- CsAc2CuTeS3 in Cmcm, orthorhombic: DFT (r2SCAN) cell volume 1040 Å³, number of formula units Z 4
- RbTl2Al3F12 in R-3m, rhombohedral: DFT (r2SCAN) cell volume (hexagonal axes, 54 atoms) 788.4 Å³, volume per atom 14.60 Å³
- BaHgTe2 in Pnma, orthorhombic: r²SCAN+rVV10 cell volume (16 atoms) 590.7 Å³
- Sc2Fe3Al in R-3m, rhombohedral: DFT (r2SCAN) cell volume (hexagonal axes, Z = 3) 275.6 Å³
- MgIn2SnN4 in Pc, monoclinic: r²SCAN+rVV10 cell volume (Z = 2) 233.6 Å³, volume per atom 14.60 Å³
- Ti3Ir2AuGa2Al in Amm2, orthorhombic: hybrid DFT (HSE06) cell volume (18 atoms) 275.9 Å³, volume per atom 15.33 Å³
- ordered In0.5Al0.5Ag3 in P4/mmm, tetragonal: DFT-PBEsol cell volume (8 atoms) 135.9 Å³
- SnS2 (tin(IV) sulfide) in P63/mmc, hexagonal: r²SCAN+D3(BJ) cell volume (6 atoms) 136.2 Å³
- CaAlAsO in P63mc, hexagonal: hybrid DFT (HSE06) cell volume 149.1 Å³, number of formula units Z 2
- InCu3 in P-6m2: vdW-DF-C09 cell volume (4 atoms) 57.46 Å³, volume per atom 14.37 Å³
- Fe7B3 in P63mc: DFT-PBE cell volume (Z = 2) 188.0 Å³
- PtCuAsO in P4/nmm, tetragonal: DFT (r2SCAN) cell volume 133.1 Å³, number of formula units Z 2
- YRu3AlSn in P-6m2, hexagonal: DFT (LDA) cell volume (Z = 1) 105.8 Å³
- GaAlF6 in R32, rhombohedral: DFT (r2SCAN) cell volume (hexagonal axes) 532.3 Å³, number of formula units Z 6, volume per atom 11.09 Å³
- UNb3 in P21/m, monoclinic: DFT (r2SCAN) cell volume (16 atoms) 299.7 Å³, volume per atom 18.73 Å³
- TiAg6Al6 in Immm, orthorhombic: EAM (force field) cell volume (26 atoms) 477.4 Å³
- Na2W2O7 (sodium ditungstate) in C2, monoclinic: r²SCAN+U cell volume (22 atoms) 300.3 Å³, volume per atom 13.65 Å³
- Mg4In3Ga in P4/mmm, tetragonal: MS1 cell volume 174.0 Å³, number of formula units Z 1, volume per atom 21.74 Å³
- La2AuCu in Pm, monoclinic: hybrid DFT (HSE06) cell volume (Z = 1) 107.9 Å³, volume per atom 26.97 Å³
- ordered Hf0.25Zr0.75N in Pm-3m, cubic: PET-OMat-S (machine-learned potential) cell volume 96.08 Å³, number of atoms in the cell 8, volume per atom 12.01 Å³
- Hf2TiGe in Cmcm, orthorhombic: DFT-PBEsol cell volume 288.3 Å³, number of atoms in the cell 16
- GeSb4Se4 in P-3m1, trigonal: r²SCAN+D4 cell volume 251.3 Å³, number of formula units Z 1
- PbSn3O8 in P21/c: r²SCAN+rVV10 cell volume (24 atoms) 298.6 Å³, volume per atom 12.44 Å³
- Sn2CGe in P3m1, trigonal: DFT-PBE cell volume 90.33 Å³, number of formula units Z 1
- Sr2TiSnO6 in I4/m, tetragonal: SevenNet-0 (machine-learned potential) cell volume (Z = 2) 259.6 Å³
- CsRh2P2 in I4/mmm, tetragonal: DFT (r2SCAN) cell volume (10 atoms) 223.3 Å³
- C12H22Cl2MgN10O6 in P-1, triclinic: r²SCAN+rVV10 cell volume (Z = 1) 524.2 Å³, volume per atom 9.890 Å³
- Ca3CuAg2 in Pnma: r²SCAN+rVV10 cell volume 615.1 Å³, number of formula units Z 4
- loellingite iron diarsenide: DFT (r2SCAN) cell volume (Z = 2) 90.00 Å³
- Pd8Ag in I4/mmm, tetragonal: EAM (force field) cell volume (Z = 2) 268.6 Å³, volume per atom 14.92 Å³
- Na2SnI4 in Cmmm, orthorhombic: DFT (LDA) cell volume 482.9 Å³, number of formula units Z 2
- Cs2PbSnGeTe4 in Cm: DFT (r2SCAN) cell volume (18 atoms) 707.1 Å³